Cd2MgSTe2 (P3m1, trigonal) by PET-MAD-S 1.6+D3(BJ) (machine-learned potential) → unit-cell volume (Z = 1) 183.8 Å³
CuSiP2 (Ima2, orthorhombic) by GGA-PBEsol → unit-cell volume 558.2 Å³, number of formula units Z 8
Ba2TlReO6 (Fm-3m) by GGA-PBE → unit-cell volume 707.5 Å³, number of formula units Z 4
WMoS3Se (Cm) by PBE+D3(BJ) → unit-cell volume 431.4 Å³, number of formula units Z 4
CuRu2Sb (Fm-3m, cubic) by r2SCAN+rVV10 → unit-cell volume 229.6 Å³, number of atoms in the cell 16
Sr3Si2As4 (C2/c, monoclinic) by r²SCAN → unit-cell volume (36 atoms) 975.6 Å³
Ag4Ta (I4/m, tetragonal) by r2SCAN-L → unit-cell volume 174.7 Å³, number of formula units Z 2
PtNiS2 (P42/m, tetragonal) by r2SCAN+rVV10 → unit-cell volume (64 atoms) 1004 Å³
chalcopyrite BeSiAs2 by r2SCAN+rVV10 → unit-cell volume 300.6 Å³, number of formula units Z 4, volume per atom 18.79 Å³
MoTaC (P-3m1, trigonal) by GGA-PBEsol → unit-cell volume 77.40 Å³, number of formula units Z 2
Ge2TeSe4S2 (C2, monoclinic) by r2SCAN+rVV10 → unit-cell volume (Z = 2) 431.9 Å³
tetragonal Ru2Ge3 by BEEF-vdW → unit-cell volume 316.2 Å³, number of atoms in the cell 20